Calculated properties

Formula  Symmetry  Functional  Result
Ag3Sb  Pmmn  DFT-PBEsol  unit cell volume 149.2 Å³; number of atoms in the cell 8
cubic SrVO<sub>3</sub>  -  PET-OMat-S (machine-learned potential)  unit cell volume 59.75 Å³; number of formula units Z 1
Hf3AuN  Cmcm, no. 63  DFT (r2SCAN)  unit cell volume 336.8 Å³; number of formula units Z 4; volume per atom 16.84 Å³
monoclinic Mg<sub>2</sub>Zn<sub>2</sub>Te<sub>3</sub>Se  Pm  PET-OMat-S+D3(BJ) (machine-learned potential)  unit cell volume 462.9 Å³; number of formula units Z 2; volume per atom 28.93 Å³